When Sc2(HPO3)3 (space group P6_3/m, hexagonal) is calculated with DFT-r2SCAN, the formation energy is -2.42 eV/atom.
When Cs2MoO4 (Pnma) is measured, the formation enthalpy is -1514.6 kJ/mol, or -2.2425 eV/atom. When the cesium molybdenum oxide Cs2MoO4 (space group Fddd, orthorhombic) is calculated with DFT-r2SCAN, the formation energy is -2.27 eV/atom.